Ga2NAs (Pmc21) was studied in MACE-MPA-0 (machine-learned potential), where its conventional cell volume equals 137.9 Å³ and its number of formula units Z equals 2.
orthorhombic SnW6V2 (Immm) was studied in DFT (PBEsol), where its conventional cell volume (18 atoms) equals 280.9 Å³.